Computed values

- MoTaZr2 (P4mm): r2SCAN meta-GGA Fermi-level DOS including spin-orbit effects 1.18 per eV per atom
- VZr3Te8 (C2/m): r²SCAN+rVV10 Fermi-level DOS including spin-orbit effects 0.45 per eV per atom
- Ti2PdPt3 (Cmmm): r2SCAN meta-GGA Fermi-level DOS including spin-orbit effects 0.55 per eV per atom
- Ru3Ta2Hf (P4/mmm): r2SCAN meta-GGA Fermi-level DOS including spin-orbit effects 0.82 per eV per atom, E_coh with spin-orbit coupling 7.08 eV atom⁻¹